Simulation summary

* tin molybdenum tungsten oxide (Sn2MoWO8) (space group Imm2, orthorhombic), (1+1) SL: DFT-LDA net spin moment 0.26 Bohr magnetons per atom
* Sc4SbTe4 (space group C2/m, monoclinic), ε_[001] = -3%, uniaxial: PET-MAD-S 1.6 (machine-learned potential) lowest ω_opt(Γ) (< 0 if imaginary) 63.41 cm^-1
* alpha-Ge3N4, Ge self-interstitial (Ge_i): r2SCAN with HSE06 band edges (2+/+) double donor level above the valence band 2.76 eV, (2+/+) double donor level below the conduction band 1.03 eV, (+/0) donor level above the valence band 3.10 eV, donor ionization energy (+/0) 0.70 eV, (0/2-) transition level above the valence band 3.51 eV, (0/2-) transition level below the conduction band 0.29 eV
* WMnB (space group Pmma): r²SCAN unscreened plasma frequency 2.30 eV, r.m.s. Fermi speed 2.19 ×10⁵ m/s, λ × ρ0 22.5 ×10⁻¹⁶ Ω m², smallest principal plasma frequency 2.15 eV, maximum plasma frequency 2.46 eV, electrical resistivity times electron mean free path (ρ·λ) for transport along the best axis 19.2 ×10⁻¹⁶ Ω m²
* RbBiSiS4 (space group P21/c), (010) surface, ending in half a plane of S over half a plane of S and S: r2SCAN+rVV10 energy of filled surface states above the top of the valence band 0.59 eV, energy of the lowest unoccupied surface state below the CBM 0.19 eV, tensile surface stress τ averaged over in-plane directions 0.1 N/m
* cobalt chloride (CoCl3) (space group C2/m, monoclinic), atomically thin sheet, 2 layers thick: rVV10 energy of cleavage 0.31 J m-2
* Sb3AsS6 (space group Pmc2_1, orthorhombic), hole carriers: HSE06 + SOC absolute Seebeck coefficient S(T = 300 K) at doping level N = 1e+18 cm⁻³ 620 μV/K, absolute Seebeck coefficient S(T = 300 K) at doping level N = 1e+19 cm⁻³ 422 μV/K, absolute Seebeck coefficient S(T = 300 K) at doping level N = 1e+20 cm⁻³ 230 μV/K, absolute Seebeck coefficient S(T = 300 K) at doping level N = 1e+21 cm⁻³ 57 μV/K
* PS2 (space group P2_1, monoclinic): r2SCAN+rVV10 shifted to the HSE06 gap refractive index at 589 nm in a direction 5° from the a axis 2.73, index of refraction for b-polarized light (589 nm) 2.77, refractive index at 589 nm nearly normal to the ab plane 2.85